DFT results

Compound	Symmetry	Case	Method	Surface electron affinity [eV]
(01-12)-oriented rhombohedral BaAl2O(BO3)2 surface	R32, no. 155	B termination above O, from the bulk band edges	r²SCAN	0.54